With r2SCAN, we obtain for Cr2Mn2Ir3Pt [Pmm2] a magnetic moment per formula unit of 0.00 μB.
With r2SCAN+rVV10, we obtain for triniobium octachloride (Nb3Cl8) [P-3m1] a magnetic moment per formula unit of 0.00 μB.
With HSE06, we obtain for CoRu2Ni2 [I4mm] (remark: doubtful; another spin order may be lower) a magnetic moment per formula unit of 7.00 μB.
With r2SCAN, we obtain for LiAgO [Cmme] a magnetic moment per formula unit of 0.00 μB.
Calculations on Co2VGa [Fm-3m] with PBE yield a magnetic moment per formula unit of 2.0 μB.
Calculations on Hf4Zr2N5 [C2/m] with r2SCAN yield a magnetic moment per formula unit of 0.00 μB.
With r2SCANh, we obtain for CuBeO2 [P42/mmc] a magnetic moment per formula unit of 0.00 μB.
Calculations on Li2InO2F [Pmmn] with r2SCAN yield a magnetic moment per formula unit of 0.00 μB.
Calculations on Zn2TiGeN4 [I-4] with HSE06 yield a magnetic moment per formula unit of 0.00 μB.
With r2SCAN, we obtain for La2ReO5 [I4/m] a magnetic moment per formula unit of 0.00 μB.
With r2SCAN, we obtain for RhPtP4 [P21/c] a magnetic moment per formula unit of 0.00 μB.
Calculations on Rh2CoAl3 [P4/mmm] with HSE06 yield a magnetic moment per formula unit of 0.73 μB.
With r2SCAN+rVV10, we obtain for Ru2O5 [C2221] a magnetic moment per formula unit of 0.00 μB.
Calculations on SrPdC3 [P6/mmm] with r2SCAN yield a magnetic moment per formula unit of 0.00 μB.
With PBEsol, we obtain for Li3Co2NiO6 [C2/m] (remark: another spin order may be lower) a magnetic moment per formula unit of 1.00 μB.
With MS-PBEl, we obtain for ZrCo2As2 [I4/mmm] (remark: another spin order may be lower) a magnetic moment per formula unit of 1.40 μB.
With r2SCAN, we obtain for K3OsN3 [P63/m] a magnetic moment per formula unit of 0.00 μB.
Calculations on Mn2CoFe3 [P-3m1] with rSCAN (remark: another spin order may be lower) yield a magnetic moment per formula unit of 16.55 μB.
Calculations on CsSnIO6 [P312] with r2SCAN+rVV10 yield a magnetic moment per formula unit of 0.00 μB.
With r2SCAN, we obtain for Pb7Bi3Te8 [P-3m1] a magnetic moment per formula unit of 0.00 μB.
With revTPSS, we obtain for C40 niobium disilicide [P6222] a magnetic moment per formula unit of 0.00 μB.
Calculations on titanium(II) bromide (TiBr2) [P-3m1] with BLYP (remark: it relaxed far from the starting structure; in its own antiferromagnetic order) yield a magnetic moment per formula unit of 0.00 μB.
With AM05, we obtain for CoNi4 [I4/m] a magnetic moment per formula unit of 4.14 μB.
With r2SCAN+rVV10, we obtain for PtSbTe [P213] a magnetic moment per formula unit of 0.00 μB.
With LDA, we obtain for MnPb [P213] (remark: another spin order may be lower) a magnetic moment per formula unit of 3.83 μB.
Calculations on Mg3PuN4 [P2/c] with r2SCAN yield a magnetic moment per formula unit of 0.00 μB.
With r2SCAN+rVV10, we obtain for HgC2O2F3 [P-1] a magnetic moment per formula unit of 0.00 μB.
Calculations on KRuO3 [P21/c] with r2SCAN (remark: another spin order may be lower) yield a magnetic moment per formula unit of 1.0 μB.
Calculations on Zn17Zr18N36 [P3m1] with r2SCAN yield a magnetic moment per formula unit of 0.00 μB.
With r2SCAN+D4, we obtain for HoOI [P4/nmm] (remark: 4f moments left out) a magnetic moment per formula unit of 0.00 μB.
Calculations on RuNiGe [P4/nmm] with r2SCAN (remark: another spin order may be lower) yield a magnetic moment per formula unit of 1.66 μB.
Calculations on SrPbCu2O4 [Imm2] with r2SCAN yield a magnetic moment per formula unit of 0.00 μB.